{"formula": "monoclinic MgHgSe2", "sg": "C2/m, monoclinic", "xc": "r2SCAN", "unit cell volume (16 atoms) [Å³]": 357.5}
{"formula": "trigonal RbAu3Se2", "sg": "P-3m1, trigonal", "xc": "vdW-DF", "unit cell volume (Z = 1) [Å³]": 184.2}
{"formula": "monoclinic CdZn3SeS2Te", "sg": "Cm, monoclinic", "xc": "PBEsol", "unit cell volume (16 atoms) [Å³]": 373.6, "volume per atom [Å³]": 23.35}
{"formula": "tetragonal UAuSb2", "sg": "P4/nmm, tetragonal", "xc": "PET-OMat-S (machine-learned potential)", "remark": "not the ground state", "unit cell volume [Å³]": 191.6, "number of atoms in the cell": 8}
{"formula": "cubic In", "sg": "Fm-3m, cubic", "xc": "PBE", "unit cell volume (4 atoms) [Å³]": 109.9}
{"formula": "NpNH", "sg": "P4/nmm", "xc": "r2SCAN", "unit cell volume [Å³]": 80.40, "number of atoms in the cell": 6}
{"formula": "LaBiAl2O6", "sg": "I-42m", "xc": "LDA", "unit cell volume (20 atoms) [Å³]": 210.6}
{"formula": "Nb2CoAl", "sg": "F-43m", "xc": "PBE", "unit cell volume [Å³]": 248.9, "number of atoms in the cell": 16, "volume per atom [Å³]": 15.55}
{"formula": "tetragonal TiCo3", "sg": "I4/mmm, tetragonal", "xc": "r2SCAN", "unit cell volume (8 atoms) [Å³]": 94.64}
{"formula": "tetragonal Ti4RuFe3", "sg": "P4/mmm, tetragonal", "xc": "PBEsol", "unit cell volume [Å³]": 102.6, "number of formula units Z": 1, "volume per atom [Å³]": 12.83}
{"formula": "monoclinic PdRhAg", "sg": "P2/m, monoclinic", "xc": "r2SCAN", "unit cell volume (Z = 2) [Å³]": 91.28}
{"formula": "monoclinic ZrNiGe2Si2", "sg": "C2, monoclinic", "xc": "PET-OMat-S (machine-learned potential)", "unit cell volume [Å³]": 191.4, "number of formula units Z": 2}